Simulation summary

TiAg3 (space group Pmmn) by PBEsol+DMFT -> linear specific heat coefficient γ 11.804 mJ/(mol K²)
Ge2SbS3 (space group #11) by r2SCAN+rVV10 -> distance to the convex hull 120 meV/atom, E_coh per atom 3.54 eV per atom, density of states at the Fermi energy 0.21 per eV per atom, bare linear specific-heat coefficient γ_b 3.00 mJ/(mol K²), mass density 4.27 g cm⁻³, formation energy per atom including spin-orbit coupling -0.177 eV per atom
tin telluride SnTe3 (space group #123) by r2SCAN+rVV10 -> distance to the convex hull 60 meV/atom, E_coh per atom 2.83 eV per atom, density of states at the Fermi energy 0.44 per eV per atom, bare linear specific-heat coefficient γ_b 4.16 mJ/(mol K²), mass density 6.55 g cm⁻³, formation energy per atom including spin-orbit coupling -0.079 eV per atom
vacancy-ordered double perovskite rubidium hexachloropalladate(IV) (Rb2PdCl6) by r2SCAN+rVV10 -> constant-volume heat capacity at 50 K 88.2 J/(mol K), constant-volume heat capacity at 100 K 150.3 J/(mol K), constant-volume heat capacity at 200 K 197.1 J/(mol K), constant-volume heat capacity at 298 K 210.6 J/(mol K), constant-volume heat capacity at 600 K 220.5 J/(mol K), constant-volume heat capacity at 1000 K 223.2 J/(mol K)
SrRh3Si7 (space group R-3c) by r2SCAN -> distance to the convex hull 42 meV/atom, E_coh per atom 5.18 eV per atom, density of states at the Fermi energy 0.26 per eV per atom, bare linear specific-heat coefficient γ_b 6.7 mJ/(mol K²), mass density 5.77 g cm⁻³
lanthanum iridium copper silicide La3Ir2Cu2Si4 (space group #71) by r2SCAN -> distance to the convex hull 0.0 meV/atom, E_coh per atom 5.66 eV per atom, density of states at the Fermi energy 0.55 per eV per atom, bare linear specific-heat coefficient γ_b 14.3 mJ/(mol K²), mass density 8.09 g cm⁻³, formation energy per atom including spin-orbit coupling -0.877 eV per atom
ScZrCSe (space group #187) by r2SCAN -> distance to the convex hull 54 meV/atom, E_coh per atom 6.33 eV per atom, density of states at the Fermi energy 0.48 per eV per atom, bare linear specific-heat coefficient γ_b 4.56 mJ/(mol K²), mass density 5.75 g cm⁻³
scandium magnesium telluride Sc6MgTe2 (space group #189) by r2SCAN -> distance to the convex hull 81 meV/atom, E_coh per atom 3.93 eV per atom, density of states at the Fermi energy 0.82 per eV per atom, bare linear specific-heat coefficient γ_b 17.37 mJ/(mol K²), mass density 4.34 g cm⁻³, formation energy per atom including spin-orbit coupling -0.542 eV per atom
intermetallic LiVPtZn (space group #216), lattice parameters set to LiNbPtZn values by PBEsol+DMFT -> linear specific heat coefficient γ 0.536 mJ/(mol K²)
BaSrCu2Se2F2 (space group #99) by r2SCAN -> constant-volume heat capacity at 50 K 77.6 J/(mol K), constant-volume heat capacity at 100 K 139.2 J/(mol K), constant-volume heat capacity at 200 K 179.2 J/(mol K), constant-volume heat capacity at 298 K 189.6 J/(mol K), constant-volume heat capacity at 600 K 196.8 J/(mol K), constant-volume heat capacity at 1000 K 198.4 J/(mol K)
La2CuRuO6 (space group C2/m) by r2SCAN -> distance to the convex hull 29 meV/atom, E_coh per atom 5.90 eV per atom, density of states at the Fermi energy 0.29 per eV per atom, bare linear specific-heat coefficient γ_b 6.8 mJ/(mol K²), mass density 7.15 g cm⁻³
MnFe4SiB2 (space group #140) by r2SCAN -> distance to the convex hull 31 meV/atom, E_coh per atom 5.15 eV per atom, density of states at the Fermi energy 0.49 per eV per atom, bare linear specific-heat coefficient γ_b 9.20 mJ/(mol K²), mass density 6.90 g cm⁻³
intermetallic Ba2LaMg (space group #99) by r2SCAN -> distance to the convex hull 71 meV/atom, E_coh per atom 2.42 eV per atom, density of states at the Fermi energy 0.92 per eV per atom, bare linear specific-heat coefficient γ_b 8.72 mJ/(mol K²), mass density 3.86 g cm⁻³
elemental ruthenium (Ru), shear strain of +3.38% between the [1-100] and [0001] directions by PBEsol+DMFT -> linear specific heat coefficient γ 2.210 mJ/(mol K²) [measured: unstrained Ru (A3, P63/mmc): Sommerfeld coefficient = 2.8 mJ/(mol K²)]
intermetallic Mg3NiIn (space group #12) by r2SCAN -> distance to the convex hull 97 meV/atom, E_coh per atom 2.49 eV per atom, density of states at the Fermi energy 0.34 per eV per atom, bare linear specific-heat coefficient γ_b 4.05 mJ/(mol K²), mass density 3.87 g cm⁻³
silver gold indium oxide AgAuIn2O4 (space group #187) by r2SCAN -> vibrational entropy at 50 K 30.4 J/(mol K), vibrational entropy at 100 K 76.0 J/(mol K), vibrational entropy at 200 K 152.8 J/(mol K), vibrational entropy at 298 K 212.8 J/(mol K), vibrational entropy at 600 K 337.6 J/(mol K), vibrational entropy at 1000 K 436.0 J/(mol K)